Ra2FeMoO6 (Fm-3m) by r2SCAN meta-GGA -> mass density 8.48 g/cm³, atomization energy per atom 5.50 eV per atom, electronic density of states at the Fermi level N(E$_F$) 0.19 per eV per atom
Cs2BaCl4 (I-42d) by r²SCAN+rVV10 -> mass density 3.86 g/cm³, energy above the lowest-energy combination of other phases 31 meV/atom, atomization energy per atom 3.90 eV per atom [experiment: Cs2BaCl4 (I-43d): density 3.75 g/cm³ (Eu-doped)]
trigonal Zr$_{15}$O$_2$ (P$\bar{3}$) by DFT (PBEsol) -> mass density 6.79 g/cm³, electronic density of states at the Fermi level N(E$_F$) 1.02 per eV per atom
triclinic Sc$_3$Li$_3$Te$_2$O$_{12}$ (P1) by r²SCAN+rVV10 -> mass density 4.40 g/cm³, energy above the lowest-energy combination of other phases 24 meV/atom, atomization energy per atom 5.35 eV per atom
orthorhombic PtK$_2$Te$_2$ (Immm) by DFT (PBE) -> mass density 5.21 g/cm³, atomization energy per atom 3.24 eV per atom
tetragonal AlReSi (I4mm), spin polarisation off by r2SCAN meta-GGA -> mass density 9.92 g/cm³, atomization energy per atom 5.78 eV per atom
tetragonal ScSmSb (I4/mmm) by DFT (PBE) -> mass density 6.54 g/cm³, energy above the lowest-energy combination of other phases 17 meV/atom, electronic density of states at the Fermi level N(E$_F$) 1.21 per eV per atom
tetragonal MoV$_2$B$_2$ (P4/mbm) by r2SCAN meta-GGA -> mass density 7.04 g/cm³, energy above the lowest-energy combination of other phases 58 meV/atom, atomization energy per atom 6.15 eV per atom, electronic density of states at the Fermi level N(E$_F$) 0.36 per eV per atom
Al5Sb3Te2 (P3m1) by r²SCAN+rVV10 -> mass density 4.18 g/cm³, energy above the lowest-energy combination of other phases 38 meV/atom, atomization energy per atom 3.48 eV per atom
tetragonal CrCu$_4$TeBr$_6$ (I$\bar{4}$m2) by r²SCAN+U -> mass density 4.31 g/cm³, energy above the lowest-energy combination of other phases 100 meV/atom, electronic density of states at the Fermi level N(E$_F$) 0.40 per eV per atom
tetragonal NbSiAs (P4/nmm) by r²SCAN+rVV10 -> mass density 6.74 g/cm³, energy above the lowest-energy combination of other phases -74 meV/atom, atomization energy per atom 5.56 eV per atom, electronic density of states at the Fermi level N(E$_F$) 0.18 per eV per atom
Ca2C3 (C2/m) by r2SCAN meta-GGA -> mass density 2.65 g/cm³, atomization energy per atom 5.68 eV per atom